Simulation summary

[r2SCAN] NbPdPt₂ intermetallic (Pmmn): shear elastic modulus = 91.6 GPa, elastic modulus = 245 GPa, Poisson's ratio (μ) = 0.34, calculated density = 15.8 g/cm3, hydrostatic bulk modulus = 255 GPa, Ranganathan–Ostoja-Starzewski anisotropy index = 0.48
[r2SCAN+rVV10] AuInO2 (R-3m): shear elastic modulus = 35 GPa, elastic modulus = 96 GPa
[r2SCAN+rVV10] As8 Br1 In23 Mn1 Se23 (Cm): shear elastic modulus = 16 GPa
[r2SCAN] zinc diarsenide (Pna2₁): shear elastic modulus = 36 GPa, elastic modulus = 90 GPa